First-principles data

At the r²SCAN level, LiMgInF6 (P42nm) shows a mean Bader charge (Li) of 0.93 e, a mean Bader charge (Mg) of 1.80 e, a mean Bader charge (In) of 2.21 e and a mean Bader charge (F) of -0.82 e.
According to r²SCAN, HfCoCuIn (F-43m) has a mean Bader charge (Hf) of 1.44 e, a mean Bader charge (Co) of -0.75 e, a mean Bader charge (Cu) of -0.66 e and a mean Bader charge (In) of -0.02 e.